DFT results

At the PET-OMAD-S (machine-learned potential) level, Au2SnSb (Fd-3m) shows a cell volume V of 1444 Å³, a number of atoms in the cell of 64 and a volume per atom of 22.56 Å³.
At the hybrid DFT (HSE06) level, the Hg-Mo-Ir compound HgMoIr2 (P4/mmm) shows a unit cell volume of 62.81 Å³ and a number of atoms in the cell of 4.
According to PET-OMat-S (machine-learned potential), perovskite LaNiO3 (R-3c) has a cell volume V (hexagonal axes) of 351.8 Å³ and a number of formula units Z of 6.
According to hybrid DFT (HSE06), Ru2BC3 (Fmm2) has a cell volume V (48 atoms) of 416.2 Å³ and a volume per atom of 8.671 Å³.
According to DFT-PBEsol, TaRe3 (P2/m) has a cell volume (4 atoms) of 61.04 Å³ and a volume per atom of 15.26 Å³.
According to PBE0, Ca7BiZr8(BO3)16 (P-1) has a conventional cell volume (80 atoms) of 924.0 Å³.
At the MACE-MPA-0+D3(BJ) (machine-learned potential) level, YHS2 (Pmn21) shows a unit cell volume of 166.8 Å³ and a number of atoms in the cell of 8.
At the DFT-PBEsol level, Ti4Mo (R-3m) shows a volume of the conventional unit cell (hexagonal axes, Z = 3) of 242.4 Å³.
At the MACE-MPA-0 (machine-learned potential) level, tetragonal LaC2 (I4/mmm) shows a unit-cell volume (Z = 2) of 103.0 Å³ and a volume per atom of 17.16 Å³.
At the r2SCAN+rVV10 level, thallium tantalum fluoride (TlTaF8) (Cmmm) shows a volume of the conventional unit cell of 277.4 Å³ and a number of atoms in the cell of 20.
At the hybrid DFT (HSE06) level, sodium copper selenide (NaCuSe) (F-43m) shows a conventional cell volume (Z = 4) of 226.2 Å³ and a volume per atom of 18.85 Å³.
According to rSCAN, B2NP (Pmc21) has a cell volume of 69.01 Å³ and a number of atoms in the cell of 8.